Calculated properties

compound & space group & functional & result \\
\hline
MnCrSb2 & P-3m1 & r2SCAN + SOC & magnetic anisotropy energy density 0.73 MJ/m³; magnetocrystalline anisotropy (MCA) 0.20 meV per magnetic atom; μ₀H_a 1.9 T; magnetic hardness parameter κ 1.01; upper limit of the energy product 178 kJ/m³; spin magnetisation 0.95 T \\
RuAlO4 & P21/c & r2SCAN + SOC & magnetic anisotropy energy density 0.61 MJ/m³; magnetocrystalline anisotropy (MCA) 0.22 meV per magnetic atom \\
Ni8MgCa3 & R3m & r2SCAN + SOC & magnetic anisotropy energy density 0.063 MJ/m³; magnetocrystalline anisotropy (MCA) 0.0085 meV per magnetic atom; spin magnetisation 0.12 T \\
MnSbSe2Cl & C2/m & r2SCAN + SOC & magnetic anisotropy energy density 0.0092 MJ/m³ \\